DFT results

When hole transport in K2CdN12 (space group C2/m) is calculated with HSE06 with spin–orbit coupling, the Seebeck coefficient at 300 K (doping 1e+18 per cm³) is 695 μV/K, the Seebeck coefficient at 300 K (doping 1e+19 per cm³) is 497 μV/K, the Seebeck coefficient at 300 K (doping 1e+20 per cm³) is 301 μV/K and the Seebeck coefficient at 300 K (doping 1e+21 per cm³) is 123 μV/K.

When hole transport in CaSrSi (space group Pnma) is calculated with r2SCAN with spin–orbit coupling (remark: The undoped crystal's own electrons and holes change the coefficient by 10 μV/K or more up to 10¹⁸ per cm³ at 600 K and up to 10¹⁹ at 900 K, and the second set's often at heavier doping and lower temperature too. Those values, of which some even have their sign reversed, hang on the gap, and on giving electrons and holes the same relaxation time. r2SCAN usually makes a gap too narrow), the Seebeck coefficient at 300 K (doping 1e+18 per cm³) is 577 μV/K, the Seebeck coefficient at 300 K (doping 1e+19 per cm³) is 380 μV/K, the Seebeck coefficient at 300 K (doping 1e+20 per cm³) is 194 μV/K and the Seebeck coefficient at 300 K (doping 1e+21 per cm³) is 54 μV/K.

When holes in K2TeCl6 (space group P21/c) is calculated with HSE06 with spin–orbit coupling, the Seebeck coefficient at 300 K (doping 1e+18 per cm³) is 660 μV/K, the Seebeck coefficient at 300 K (doping 1e+19 per cm³) is 463 μV/K, the Seebeck coefficient at 300 K (doping 1e+20 per cm³) is 270 μV/K and the Seebeck coefficient at 300 K (doping 1e+21 per cm³) is 111 μV/K.

We ran HSE06 with spin–orbit coupling on hole transport in InZnF3 (space group Cmcm) and found that its Seebeck coefficient at 300 K (doping 1e+18 per cm³) is 623 μV/K, its Seebeck coefficient at 300 K (doping 1e+19 per cm³) is 424 μV/K, its Seebeck coefficient at 300 K (doping 1e+20 per cm³) is 227 μV/K and its Seebeck coefficient at 300 K (doping 1e+21 per cm³) is 41 μV/K.

When hole transport in MgCa2O3 (space group P-3m1) is calculated with r2SCAN with spin–orbit coupling, the Seebeck coefficient at 300 K (doping 1e+18 per cm³) is 555 μV/K, the Seebeck coefficient at 300 K (doping 1e+19 per cm³) is 360 μV/K, the Seebeck coefficient at 300 K (doping 1e+20 per cm³) is 191 μV/K and the Seebeck coefficient at 300 K (doping 1e+21 per cm³) is 98 μV/K.

When n-type carriers in inverse spinel SnZn2O4 (space group Imma) is calculated with HSE06 with spin–orbit coupling, the Seebeck coefficient at 300 K (doping 1e+18 per cm³) is -322 μV/K, the Seebeck coefficient at 300 K (doping 1e+19 per cm³) is -142 μV/K and the Seebeck coefficient at 300 K (doping 1e+20 per cm³) is -38 μV/K.

When hole transport in CdAg4Si2S7 (space group Cc) is calculated with HSE06 with spin–orbit coupling, the Seebeck coefficient at 300 K (doping 1e+18 per cm³) is 573 μV/K, the Seebeck coefficient at 300 K (doping 1e+19 per cm³) is 375 μV/K, the Seebeck coefficient at 300 K (doping 1e+20 per cm³) is 179 μV/K and the Seebeck coefficient at 300 K (doping 1e+21 per cm³) is 18 μV/K.

We ran HSE06 with spin–orbit coupling on hole transport in V3AgO8 (space group P21/m) (remark: The holes are so heavy that they may hop rather than move in bands, which the calculation assumes) and found that its Seebeck coefficient at 300 K (doping 1e+18 per cm³) is 767 μV/K, its Seebeck coefficient at 300 K (doping 1e+19 per cm³) is 569 μV/K, its Seebeck coefficient at 300 K (doping 1e+20 per cm³) is 370 μV/K and its Seebeck coefficient at 300 K (doping 1e+21 per cm³) is 170 μV/K.

When electrons in CaAs3 (space group P-1) is calculated with r2SCAN with spin–orbit coupling (remark: The undoped crystal's own electrons and holes change the coefficient by 10 μV/K or more up to 10¹⁹ per cm³ at 300 K, up to 10²⁰ at 600 K and up to 10²⁰ at 900 K, and the second set's often at heavier doping and lower temperature too. Those values, of which some even have their sign reversed, hang on the overlap, and on giving electrons and holes the same relaxation time. r2SCAN can close a real gap), the Seebeck coefficient at 300 K (doping 1e+18 per cm³) is 3 μV/K, the Seebeck coefficient at 300 K (doping 1e+19 per cm³) is -41 μV/K and the Seebeck coefficient at 300 K (doping 1e+20 per cm³) is -53 μV/K.

When holes in α-Hg2MoO4 (space group C2/c) is calculated with r2SCAN with spin–orbit coupling, the Seebeck coefficient at 300 K (doping 1e+18 per cm³) is 510 μV/K, the Seebeck coefficient at 300 K (doping 1e+19 per cm³) is 315 μV/K, the Seebeck coefficient at 300 K (doping 1e+20 per cm³) is 146 μV/K and the Seebeck coefficient at 300 K (doping 1e+21 per cm³) is 68 μV/K.

When hole transport in AgCO2 (space group P21/c) is calculated with r2SCAN with spin–orbit coupling, the Seebeck coefficient at 300 K (doping 1e+18 per cm³) is 784 μV/K, the Seebeck coefficient at 300 K (doping 1e+19 per cm³) is 585 μV/K, the Seebeck coefficient at 300 K (doping 1e+20 per cm³) is 387 μV/K and the Seebeck coefficient at 300 K (doping 1e+21 per cm³) is 191 μV/K.

We ran r2SCAN with spin–orbit coupling on holes in PbSn3Te4 (space group Cmmm) (remark: The undoped crystal's own electrons and holes change the coefficient by 10 μV/K or more up to 10¹⁸ per cm³ at 300 K, up to 10¹⁹ at 600 K and up to 10²⁰ at 900 K, and the second set's often at heavier doping and lower temperature too. Those values hang on the gap, and on giving electrons and holes the same relaxation time. r2SCAN usually makes a gap too narrow. HSE06 gives these bands a gap of 0.05 eV) and found that its Seebeck coefficient at 300 K (doping 1e+19 per cm³) is 103 μV/K, its Seebeck coefficient at 300 K (doping 1e+20 per cm³) is 92 μV/K and its Seebeck coefficient at 300 K (doping 1e+21 per cm³) is 36 μV/K.

When electrons in PtSeS (space group P3m1) is calculated with r2SCAN with spin–orbit coupling (remark: The undoped crystal's own electrons and holes change the coefficient by 10 μV/K or more up to 10¹⁸ per cm³ at 300 K, up to 10¹⁹ at 600 K and up to 10²⁰ at 900 K, and the second set's often at heavier doping and lower temperature too. Those values hang on the gap, and on giving electrons and holes the same relaxation time. r2SCAN usually makes a gap too narrow. HSE06 gives these bands a gap of 0.58 eV), the Seebeck coefficient at 300 K (doping 1e+18 per cm³) is -505 μV/K, the Seebeck coefficient at 300 K (doping 1e+19 per cm³) is -330 μV/K, the Seebeck coefficient at 300 K (doping 1e+20 per cm³) is -166 μV/K and the Seebeck coefficient at 300 K (doping 1e+21 per cm³) is -87 μV/K.

When n-type carriers in Y4Si2O7S3 (space group I41/amd) is calculated with r2SCAN with spin–orbit coupling, the Seebeck coefficient at 300 K (doping 1e+18 per cm³) is -556 μV/K, the Seebeck coefficient at 300 K (doping 1e+19 per cm³) is -359 μV/K and the Seebeck coefficient at 300 K (doping 1e+20 per cm³) is -172 μV/K.

We ran HSE06 with spin–orbit coupling on hole transport in CdHg2TeSe2 (space group Cmc21) and found that its Seebeck coefficient at 300 K (doping 1e+18 per cm³) is 465 μV/K, its Seebeck coefficient at 300 K (doping 1e+19 per cm³) is 276 μV/K, its Seebeck coefficient at 300 K (doping 1e+20 per cm³) is 116 μV/K and its Seebeck coefficient at 300 K (doping 1e+21 per cm³) is 33 μV/K.

We ran r2SCAN with spin–orbit coupling on n-type carriers in ScCuCaTe2Se (space group Cmcm) (remark: The undoped crystal's own electrons and holes change the coefficient by 10 μV/K or more up to 10¹⁸ per cm³ at 600 K and up to 10¹⁹ at 900 K, and the second set's often at heavier doping and lower temperature too. Those values, of which some even have their sign reversed, hang on the gap, and on giving electrons and holes the same relaxation time. r2SCAN usually makes a gap too narrow. HSE06 gives these bands a gap of 0.84 eV) and found that its Seebeck coefficient at 300 K (doping 1e+18 per cm³) is -445 μV/K, its Seebeck coefficient at 300 K (doping 1e+19 per cm³) is -252 μV/K, its Seebeck coefficient at 300 K (doping 1e+20 per cm³) is -96 μV/K and its Seebeck coefficient at 300 K (doping 1e+21 per cm³) is -37 μV/K.

We ran HSE06 with spin–orbit coupling on n-type carriers in TiBa2OF6 (space group Cc) and found that its Seebeck coefficient at 300 K (doping 1e+18 per cm³) is -758 μV/K, its Seebeck coefficient at 300 K (doping 1e+19 per cm³) is -560 μV/K, its Seebeck coefficient at 300 K (doping 1e+20 per cm³) is -361 μV/K and its Seebeck coefficient at 300 K (doping 1e+21 per cm³) is -160 μV/K.

When hole transport in 1T-HfS2 (space group P-3m1) is calculated with HSE06 with spin–orbit coupling, the Seebeck coefficient at 300 K (doping 1e+18 per cm³) is 576 μV/K, the Seebeck coefficient at 300 K (doping 1e+19 per cm³) is 378 μV/K, the Seebeck coefficient at 300 K (doping 1e+20 per cm³) is 182 μV/K and the Seebeck coefficient at 300 K (doping 1e+21 per cm³) is 47 μV/K.

We ran r2SCAN with spin–orbit coupling on n-type carriers in Bi2AgS3Cl (space group P21/m) (remark: The undoped crystal's own electrons and holes change the coefficient by 10 μV/K or more up to 10¹⁹ per cm³ at 900 K, and the second set's often at heavier doping and lower temperature too. Those values hang on the gap, and on giving electrons and holes the same relaxation time. r2SCAN usually makes a gap too narrow. HSE06 gives these bands a gap of 1.16 eV) and found that its Seebeck coefficient at 300 K (doping 1e+18 per cm³) is -407 μV/K, its Seebeck coefficient at 300 K (doping 1e+19 per cm³) is -219 μV/K, its Seebeck coefficient at 300 K (doping 1e+20 per cm³) is -92 μV/K and its Seebeck coefficient at 300 K (doping 1e+21 per cm³) is -24 μV/K.

We ran HSE06 with spin–orbit coupling on electrons in γ-P3N5 (space group Imm2) and found that its Seebeck coefficient at 300 K (doping 1e+18 per cm³) is -597 μV/K, its Seebeck coefficient at 300 K (doping 1e+19 per cm³) is -399 μV/K, its Seebeck coefficient at 300 K (doping 1e+20 per cm³) is -206 μV/K and its Seebeck coefficient at 300 K (doping 1e+21 per cm³) is -51 μV/K.

We ran r2SCAN with spin–orbit coupling on hole transport in Ag3YP2S8 (space group C2/c) and found that its Seebeck coefficient at 300 K (doping 1e+18 per cm³) is 687 μV/K, its Seebeck coefficient at 300 K (doping 1e+19 per cm³) is 489 μV/K, its Seebeck coefficient at 300 K (doping 1e+20 per cm³) is 290 μV/K and its Seebeck coefficient at 300 K (doping 1e+21 per cm³) is 92 μV/K.

We ran HSE06 with spin–orbit coupling on holes in Ga3AlP4 (space group P-43m) and found that its Seebeck coefficient at 300 K (doping 1e+18 per cm³) is 530 μV/K, its Seebeck coefficient at 300 K (doping 1e+19 per cm³) is 335 μV/K, its Seebeck coefficient at 300 K (doping 1e+20 per cm³) is 163 μV/K and its Seebeck coefficient at 300 K (doping 1e+21 per cm³) is 47 μV/K.

When n-type carriers in rhombohedral Bi is calculated with HSE06 with spin–orbit coupling, the Seebeck coefficient at 300 K (doping 1e+18 per cm³) is -77 μV/K, the Seebeck coefficient at 300 K (doping 1e+19 per cm³) is -82 μV/K, the Seebeck coefficient at 300 K (doping 1e+20 per cm³) is -41 μV/K and the Seebeck coefficient at 300 K (doping 1e+21 per cm³) is -36 μV/K.

We ran HSE06 with spin–orbit coupling on hole transport in NbTaCaO6 (space group P-31c) and found that its Seebeck coefficient at 300 K (doping 1e+18 per cm³) is 759 μV/K, its Seebeck coefficient at 300 K (doping 1e+19 per cm³) is 561 μV/K, its Seebeck coefficient at 300 K (doping 1e+20 per cm³) is 363 μV/K and its Seebeck coefficient at 300 K (doping 1e+21 per cm³) is 171 μV/K.

When hole transport in Ni2In-type SrH2 is calculated with r2SCAN with spin–orbit coupling, the Seebeck coefficient at 300 K (doping 1e+18 per cm³) is 423 μV/K, the Seebeck coefficient at 300 K (doping 1e+19 per cm³) is 229 μV/K and the Seebeck coefficient at 300 K (doping 1e+20 per cm³) is 72 μV/K.

We ran HSE06 with spin–orbit coupling on hole transport in RbCdCO3F (space group P-6c2) (remark: The holes are so heavy that they may hop rather than move in bands, which the calculation assumes) and found that its Seebeck coefficient at 300 K (doping 1e+18 per cm³) is 850 μV/K, its Seebeck coefficient at 300 K (doping 1e+19 per cm³) is 652 μV/K, its Seebeck coefficient at 300 K (doping 1e+20 per cm³) is 453 μV/K and its Seebeck coefficient at 300 K (doping 1e+21 per cm³) is 255 μV/K.

When hole transport in Ba3GeO4 (space group Pmn21) is calculated with r2SCAN with spin–orbit coupling, the Seebeck coefficient at 300 K (doping 1e+18 per cm³) is 570 μV/K, the Seebeck coefficient at 300 K (doping 1e+19 per cm³) is 373 μV/K, the Seebeck coefficient at 300 K (doping 1e+20 per cm³) is 189 μV/K and the Seebeck coefficient at 300 K (doping 1e+21 per cm³) is 75 μV/K.

When electrons in CuMg2InSe4 (space group Cm) is calculated with HSE06 with spin–orbit coupling, the Seebeck coefficient at 300 K (doping 1e+18 per cm³) is -253 μV/K, the Seebeck coefficient at 300 K (doping 1e+19 per cm³) is -96 μV/K and the Seebeck coefficient at 300 K (doping 1e+20 per cm³) is -28 μV/K.

When holes in MgZnSi2P4 (space group I-4) is calculated with HSE06 with spin–orbit coupling, the Seebeck coefficient at 300 K (doping 1e+18 per cm³) is 468 μV/K, the Seebeck coefficient at 300 K (doping 1e+19 per cm³) is 289 μV/K, the Seebeck coefficient at 300 K (doping 1e+20 per cm³) is 162 μV/K and the Seebeck coefficient at 300 K (doping 1e+21 per cm³) is 70 μV/K.

When n-type carriers in Bi2Sr4O (space group I4/mmm) is calculated with r2SCAN with spin–orbit coupling (remark: The undoped crystal's own electrons and holes change the coefficient by 10 μV/K or more up to 10¹⁸ per cm³ at 900 K, and the second set's often at heavier doping and lower temperature too. Those values hang on the gap, and on giving electrons and holes the same relaxation time. r2SCAN usually makes a gap too narrow. HSE06 gives these bands a gap of 0.86 eV), the Seebeck coefficient at 300 K (doping 1e+18 per cm³) is -332 μV/K, the Seebeck coefficient at 300 K (doping 1e+19 per cm³) is -152 μV/K and the Seebeck coefficient at 300 K (doping 1e+20 per cm³) is -51 μV/K.

When hole transport in AlAgSeS (space group I212121) is calculated with HSE06 with spin–orbit coupling, the Seebeck coefficient at 300 K (doping 1e+18 per cm³) is 623 μV/K, the Seebeck coefficient at 300 K (doping 1e+19 per cm³) is 428 μV/K, the Seebeck coefficient at 300 K (doping 1e+20 per cm³) is 255 μV/K and the Seebeck coefficient at 300 K (doping 1e+21 per cm³) is 132 μV/K.

We ran r2SCAN with spin–orbit coupling on hole transport in tetragonal WCaO4 and found that its Seebeck coefficient at 300 K (doping 1e+18 per cm³) is 700 μV/K, its Seebeck coefficient at 300 K (doping 1e+19 per cm³) is 502 μV/K, its Seebeck coefficient at 300 K (doping 1e+20 per cm³) is 313 μV/K and its Seebeck coefficient at 300 K (doping 1e+21 per cm³) is 159 μV/K.